Computed values

compound	space group	system	method	remark	theoretical VBM–CBM gap [eV]	measured
SrF2	P63mc	-	HSE06	-	8.58	-
cubic Pt7Pb	Fm-3m	(110) biaxial strain, ε∥ = +2%, ε⊥ = 0	PBEsol	-	0.00	-
monoclinic ordered MgGeAs1.5P0.5	C2	-	HSE06	-	1.83	-
SnAu2GeP4	I-42m	-	LDA	-	0.00	-
trigonal BaAl2ZrO6	P-3m1	-	B1WC	-	3.61	-
TiAg2Al	Fm-3m	-	HSEsol	-	0.00	-
PaMnGe	Pnma	-	r²SCAN	-	0.00	-
Ca2YPd2	P4/mbm	-	r²SCAN	-	0.00	-
tetragonal Mg5Zn	P4/mmm	-	r²SCAN	-	0.00	-
tetragonal Cr2Ni5Pt	I4/mmm	-	PBEsol+DMFT	-	0.00	-
triclinic C7H7N2O8Pr	P-1	-	r2SCAN+rVV10	4f levels left out	3.15	-
Rb3AuPb4	Pmmn	-	HSE06	-	0.67	-
orthorhombic ordered Ba0.5Sr0.5Se0.75Te0.25	Pmmm	ε_biax = +1% in the (001) plane	sX-LDA	-	2.25	-
hexagonal TlGaSeTe	P-6m2	ε_biax = -4.5% in the (0001) plane	TPSS	-	0.00	-
orthorhombic ZnAlON	Pca21	-	r²SCAN	-	2.74	-
1T-zirconium disulphide	-	-	PBE0	-	2.64	band gap = 1.7 eV
orthorhombic Pd2Pt6In	Imm2	(100) biaxial strain, ε∥ = +2.25%, ε⊥ = 0	HSE06	-	0.00	-
orthorhombic ZnTi6N4	Cmcm	-	HSE06	-	0.00	-
hexagonal ZrTaPd6	P63/mmc	-	r²SCAN	-	0.00	-
orthorhombic Ca2MnO4 (dicalcium manganate)	Cmce	-	HSE06	-	2.78	-
triclinic KHg2VBr8	P-1	-	r2SCAN+rVV10	-	0.89	-
trigonal Li3PrP2	P-3m1	-	HSE06	4f levels left out	0.65	-
hexagonal Hf2CAs	P63/mmc	-	HISS	-	0.00	-
hexagonal RuAg3	P-6m2	at the lattice parameters of RuRh3	BEEF-vdW	-	0.00	-